DFT results

C<sub>12</sub>H<sub>18</sub>Br<sub>4</sub> in Cc, monoclinic, hydrogen vacancy, at (0.39, 0.4, 0.06), Wyckoff 4a
functional: r2SCAN+rVV10 with HSE06 band edges
remark: further charges may be stable
no. of unpaired e⁻ (charge +1): 0.00
no. of unpaired e⁻ (charge 0): 1
no. of unpaired e⁻ (charge -1): 0.00

Ca2PdAuAl4 in Amm2, (001) surface, ending in Ca over 2 Al and Au
functional: DFT (r2SCAN)
electron work function: 2.6 eV

MgPd5As in P4/mmm
functional: DFT (r2SCAN)
Drude plasma energy ħΩ_p: 4.52 eV
root mean square (RMS) electron velocity on the Fermi surface: 6.84 ×10⁵ m/s
ρ<sub>0</sub> × λ: 17.0 ×10⁻¹⁶ Ω m²
minimum plasma frequency: 4.25 eV
highest plasma frequency ω<sub>p</sub> in any direction: 5.01 eV
ρλ along the most favorable axis: 13.4 ×10⁻¹⁶ Ω m²

As<sub>3</sub>GeInZn (100) in Cm, monoclinic
functional: DFT (r2SCAN)
E<sub>surf</sub>: 0.7 J m-2

tetradymite Bi<sub>2</sub>STe<sub>2</sub>
functional: r2SCAN+rVV10
pressure derivative of the band gap: -160 meV/GPa
calculated slope of E<sub>g</sub> versus the natural logarithm of volume: 4.44 eV
calculated rate of change of the minimum vertical gap with the natural logarithm of volume: 4.44 eV
modulus of hydrostatic compression: 27.7 GPa

As<sub>2</sub>Se<sub>3</sub> in C2/m, monoclinic, under uniaxial strain of +3% in the [100] direction
functional: DFT (LDA)
calculated E<sub>g</sub>^dir: 0.591 eV
experiment: unstrained As2Se3 (phase not stated): smallest direct gap = 2.0 eV (single crystal, 300 K, optical absorption)

Ra3CaPb2O6 in P-3m1
functional: DFT (r2SCAN)
V<sub>zz</sub> at the O nucleus: 5.39 ×10²¹ V/m²
asymmetry parameter of the electric field gradient at O: 0.40
magnitude of C<sub>Q</sub>(O): 3.34 MHz
highest nuclear quadrupole resonance frequency of oxygen: 0.972 MHz

CaCuO<sub>2</sub> in P4/mmm, tetragonal
functional: DFT (r2SCAN)
magnetic transition temperature (MFA): 372 K
Θ<sub>CW</sub>: -342 K
energy span of the magnon dispersion: 567 meV
maximum magnon propagation speed: 150 km/s
lowest magnon velocity: 34 km/s

perovskite NaO<sub>3</sub>Sb, temperature: 300 K
functional: DFT (r2SCAN)
a-axis lattice thermal conductivity: 8.0 W m-1 K-1
phonon thermal conductivity along b: 8.1 W m-1 K-1
phonon thermal conductivity parallel to c: 8.9 W m-1 K-1

Ge<sub>4</sub>Ir<sub>2</sub>La in Pnma, orthorhombic
functional: DFT (r2SCAN)
Drude plasma energy ħΩ_p: 2.75 eV
root mean square (RMS) electron velocity on the Fermi surface: 4.42 ×10⁵ m/s
ρ<sub>0</sub> × λ: 30.5 ×10⁻¹⁶ Ω m²
minimum plasma frequency: 1.84 eV
highest plasma frequency ω<sub>p</sub> in any direction: 3.93 eV
ρλ along the most favorable axis: 15.6 ×10⁻¹⁶ Ω m²

B<sub>6</sub>Mg<sub>4</sub>O<sub>12</sub>S in I-43m, cubic, temperature: 600 K
functional: DFT (r2SCAN)
frequency at which the normalised accumulated lattice thermal conductivity reaches 50%: 86 cm⁻¹
frequency at which the normalised accumulated lattice thermal conductivity reaches 90%: 451 cm⁻¹

Dy2Be2GeO7 in P-421m
functional: DFT (r2SCAN)
stiffness coefficient c<sub>11</sub>: 298 GPa
stiffness coefficient c<sub>12</sub>: 130 GPa
stiffness coefficient c<sub>13</sub>: 94.5 GPa
stiffness coefficient c<sub>33</sub>: 294 GPa
stiffness coefficient c<sub>44</sub>: 79.1 GPa
stiffness coefficient c<sub>66</sub>: 105 GPa

Ba<sub>4</sub>BiP<sub>2</sub> in I-42d, tetragonal
functional: r2SCAN+rVV10
formation enthalpy: -1.2 eV/atom

hexagonal F<sub>6</sub>GeK<sub>2</sub> in P6<sub>3</sub>mc, hexagonal
functional: DFT (r2SCAN)
maximum phonon frequency: 641 cm⁻¹
maximum ω<sub>LO</sub>(Γ): 641 cm⁻¹
mean vibrational frequency: 269 cm⁻¹
Debye characteristic temperature from the first moment of the phonon spectrum: 516 K
widest phononic band gap: 98 cm⁻¹
ZPE: 50.0 meV/atom

C<sub>13</sub>H<sub>16</sub>Cl<sub>2</sub>N<sub>4</sub>O<sub>4</sub>S in P-1, triclinic
functional: r2SCAN+rVV10
mean Bader effective charge Q<sub>B</sub> of C: 0.45 e
mean Bader effective charge Q<sub>B</sub> of H: 0.09 e
mean Bader effective charge Q<sub>B</sub> of O: -1.29 e
mean Bader effective charge Q<sub>B</sub> of N: -1.35 e
mean Bader effective charge Q<sub>B</sub> of S: 3.65 e
mean Bader effective charge Q<sub>B</sub> of Cl: -0.23 e

C<sub>14</sub>H<sub>34</sub>B<sub>18</sub>CoOS<sub>4</sub> in P1, triclinic
functional: r2SCAN+rVV10
formation enthalpy: -0.1 eV/atom